Computed values

Ba2MgPt4Zn3 in P-4m2 was studied in r²SCAN, where its electronic density of states at the Fermi level N(EF) equals 0.33 per eV per atom. LaNiC2 in Amm2 was studied in r²SCAN, where its electronic density of states at the Fermi level N(EF) equals 0.51 per eV per atom. LaGd2Mg3Ir3 in Amm2 was studied in r²SCAN, where its electronic density of states at the Fermi level N(EF) equals 0.46 per eV per atom. Nb2RuIr5 in Pbam was studied in r²SCAN, where its electronic density of states at the Fermi level N(EF) equals 0.48 per eV per atom.